Calculated properties

NiGa2SnO6 (space group R3) by r2SCAN+U → E(VB) − E(VB−1) in the spin channel of the valence-band maximum 0.00 eV
Cu5W (space group R32), in the WPt5 lattice by LAK → net spin moment 0.38 μB/atom
Cu2Ba3O5 (space group Immm) by r2SCAN → mean onsite force constant of the barium atoms 111 N/m, mean onsite force constant of the copper atoms 182 N/m, mean onsite force constant of the oxygen atoms 103 N/m
Hf2Ti3Rh (space group R-3m), neutral Rh vacancy, 24-atom cell, from the pure elements by PBEsol → E_form 3.64 eV